According to r²SCAN, Ba2BiTeO6 (space group Fm-3m) has a highest-frequency O NQR line of 1.86 MHz.
According to r2SCAN+rVV10, trigonal Ra2H2S (space group P-3m1) has a highest-frequency S NQR line of 0.087 MHz.
According to r2SCAN+rVV10, Cs2CaSnCl6 (space group Fm-3m) has a highest-frequency Cl NQR line of 5.69 MHz.
According to r2SCAN+rVV10, TlHg2PaCl6 (space group Fm-3m) has a highest-frequency Cl NQR line of 5.72 MHz.
At the r2SCAN+rVV10 level, cubic francium calcium tin chloride (Fr2CaSnCl6) (space group Fm-3m) shows a highest-frequency Cl NQR line of 5.94 MHz.
According to r2SCAN+rVV10, Fr2TlInBr6 (space group Fm-3m) has a highest-frequency Br NQR line of 98.5 MHz.
At the r²SCAN level, rhombohedral Sc8CTe3S3 (space group R-3m) shows a highest-frequency S NQR line of 1.29 MHz.